First-principles data

Sr2IrVO6 (I4/m), (211) surface / r2SCAN+U (remark: may be polar) / E_surf: 1.3 J m-2
amorphous Al75Y25 oxide / r2SCAN+rVV10 (remark: a learned potential made the glass) / average Born effective charge of Al: 2.76 e / average Born effective charge of O: -1.98 e / average Born effective charge of Y: 3.63 e
Ruddlesden–Popper Sr4Ru3O10 (Cmce) / DFT-r2SCAN / ΔHf: -2.2 eV/atom
MgAl10O16 (R3m) / DFT-r2SCAN / switching energy barrier ΔE (upper limit): 256 meV/atom / upper bound on the polar well depth: 161 meV/atom / upper bound on the ideal switching field: 2547 MV/cm / total-energy difference E(nonpolar reference) − E(polar): 161 meV/atom